Simulation summary

CoTiO3 (space group R-3) was studied in RPBE, where its volume of the conventional unit cell (hexagonal axes) equals 321.3 Å³ and its number of atoms in the cell equals 30.

NaTlSe₂ (space group I4/mcm, No. 140) was studied in HSEsol, where its cell volume V (Z = 4) equals 404.0 Å³ and its volume per atom equals 25.25 Å³.

KAuC2 (space group P42/mmc) was studied in r2SCAN+rVV10, where its volume of the conventional unit cell (Z = 2) equals 188.7 Å³.

C₂₄H₃₀Cl₂N₆Pd (space group P-1, No. 2) was studied in r2SCAN+rVV10, where its unit-cell volume (Z = 1) equals 607.3 Å³.